Simulation summary

* orthorhombic AuCaGa [Imm2, No. 44], (100)-oriented surface, 6.7 Å film: GGA-PBEsol average DOS within approximately ±0.2 eV of the Fermi level 0.698 states/eV per atom
* cubic F₆InLa [Fm3̄m, No. 225]: GGA-PBEsol conduction-band effective mass 0.83 m_0
* rhombohedral Ba₃O₉W₂ [R3̄c, No. 167], Va_{W}: HSE (remark: further charges may be stable) (4+/3+) charge transition level above the VBM 0.50 eV, (4+/3+) charge transition level below the CBM 4.51 eV, (3+/2+) charge transition level above the VBM 0.92 eV, (3+/2+) charge transition level below the CBM 4.09 eV, (2+/+) charge transition level above the VBM 1.30 eV, (2+/+) charge transition level below the CBM 3.71 eV
* orthorhombic Pt₂W [Cmcm, No. 63]: r²SCAN formation energy from the elements -0.34 eV per atom
* InTaO4 [C2/m], holes: HSE06 + SOC peak τ-scaled power factor σS²/τ at 300 K 12 ×10¹⁰ W/(m K² s), peak τ-scaled power factor σS²/τ at 600 K 23 ×10¹⁰ W/(m K² s), peak τ-scaled power factor σS²/τ at 900 K 31 ×10¹⁰ W/(m K² s)
* cubic Al₁₈Mg₃Mo₂ [Fd3̄m, No. 227]: r²SCAN mean linear thermal expansivity at 100 K 6.5 ×10⁻⁶ K⁻¹, mean linear thermal expansivity at 200 K 11.2 ×10⁻⁶ K⁻¹, mean linear thermal expansivity at 300 K 12.6 ×10⁻⁶ K⁻¹, mean linear thermal expansivity at 400 K 13.3 ×10⁻⁶ K⁻¹, mean linear thermal expansivity at 500 K 13.6 ×10⁻⁶ K⁻¹, mean linear thermal expansivity at 700 K 13.8 ×10⁻⁶ K⁻¹
* triclinic C₆H₁₆Al₂Cl₄N₂ [P1̄, No. 2], at 1.5 GPa: r2SCAN+D3(BJ) conduction-band effective mass 0.85 m_0
* MgSiO3 [Pbcn]: r²SCAN modulus of elasticity in shear 69.5 GPa, Young modulus 174 GPa, Poisson coefficient 0.25, theoretical density 3.10 g cm⁻³, bulk modulus 115 GPa, universal anisotropy index A^U 0.31 [experiment: shear modulus 63 GPa (protoenstatite, 298 K, isotropic average), density 3.1 g/cm³ (protoenstatite, theoretical density), bulk modulus 112 GPa (protoenstatite); MgSiO3 (orthorhombic): Poisson's ratio 0.216 (single crystal, 298 K, Hill average from single-crystal elastic constants, Brillouin scattering); MgSiO3 (phase not stated): Young's modulus 90 GPa (ceramic)]
* tetragonal Al₄CuPt₃Th₂ [P4̄m2, No. 115]: r²SCAN absolute value of eQV_zz/h at the copper nucleus 7.14 MHz, highest-frequency Cu NQR line 3.57 MHz
* rhombohedral AlAs₇Ga₆ [R3, No. 146], light: sun, lifetime: 1, gap: HSE06, bands: hse06: AMSET (on HSE06's bands) electron mobility in the cell 4836.0 cm²/(V s), hole mobility in the cell 337.2 cm²/(V s)
* FrPaBr6 [R-3m]: r2SCAN+rVV10 first-neighbor distance r(Pa–Br) 2.70 Å, first-neighbor distance r(Fr–Br) 4.16 Å
* hexagonal CuGeLa₃Se₇ [P6₃, No. 173], hole self-trapping: r2SCAN+rVV10 (remark: no self-trapped carrier was found) polaron stabilization energy 0.00 eV
* trirutile Fe₂O₆Te, at 300 K: r2SCAN+U grain-interior phonon thermal conductivity parallel to a at 100 nm grain size 11 W/m·K, single-grain lattice thermal conductivity κl (b axis, 100 nm grain) 11 W/m·K, intragrain lattice thermal conductivity along c for a grain size of 100 nm 10 W/m·K
* BaSeS3 [Pnma], at 600 K: r2SCAN+rVV10 grain-interior phonon thermal conductivity parallel to a at 100 nm grain size 0.49 W/m·K, single-grain lattice thermal conductivity κl (b axis, 100 nm grain) 0.67 W/m·K, intragrain lattice thermal conductivity along c for a grain size of 100 nm 0.62 W/m·K
* SrMg2In4Al [R-3m]: r²SCAN plasma energy ħω_p 5.58 eV, rms band velocity at the Fermi level 9.15 ×10⁵ m/s, ρ0 × λ 15.5 ×10⁻¹⁶ Ω m², lowest free-carrier plasma energy 2.93 eV, maximum plasma frequency 6.51 eV, best-axis ρλ 11.8 ×10⁻¹⁶ Ω m²
* monoclinic Br₆In₂LiNp [P2₁/c, No. 14]: r2SCAN+U onset of opposite-spin states below the top of the valence band 0.38 eV, absolute difference between majority- and minority-spin CBM energies 0.46 eV